With DFT (r2SCAN), we obtain for Ca2IrRhN2 [Pmmm] a unit cell volume (Z = 1) of 97.94 Å³ and a volume per atom of 16.32 Å³.

With DFT (LDA), we obtain for W [Im3̄m, #229] a unit cell volume of 31.01 Å³ and a number of atoms in the cell of 2.

Calculations on CaAg₅Mg [I4̄m2, #119] with DFT (r2SCAN) yield a unit cell volume of 276.8 Å³ and a number of atoms in the cell of 14.

With DFT (r2SCAN), we obtain for La4Sc4SeS [C2/m] a unit cell volume (20 atoms) of 561.3 Å³ and a volume per atom of 28.07 Å³.

With DFT (PBE), we obtain for alpha-InI₃O₉ a unit cell volume of 443.5 Å³, a number of formula units Z of 2 and a volume per atom of 17.06 Å³.

With MACE-MPA-0 (machine-learned potential), we obtain for omega-Ta a unit cell volume (3 atoms) of 56.19 Å³.

Calculations on NiHf₈Si₄Te₈ [R3̄m, #166] with DFT (r2SCAN) yield a unit cell volume (hexagonal axes, 63 atoms) of 1516 Å³ and a volume per atom of 24.07 Å³.

Calculations on VAu2N [Pm] with DFT (r2SCAN) yield a unit cell volume of 1046 Å³ and a number of atoms in the cell of 80.

With r2SCAN+rVV10, we obtain for Sr7V4O17 [R-3m] a unit cell volume (hexagonal axes) of 1319 Å³ and a number of formula units Z of 3.

Calculations on BaSrNb₂O₆ [P4/mmm, #123] with DFT (PBE) yield a unit cell volume of 136.8 Å³ and a number of atoms in the cell of 10.

With PET-OMat-S (machine-learned potential), we obtain for LiFeHfTiO₆ [R3, #146] a unit cell volume (hexagonal axes) of 329.2 Å³ and a number of atoms in the cell of 30.

With DFT (r2SCAN), we obtain for Sr₂MnCrN₄ [Pmmn, #59] a unit cell volume of 235.2 Å³ and a number of atoms in the cell of 16.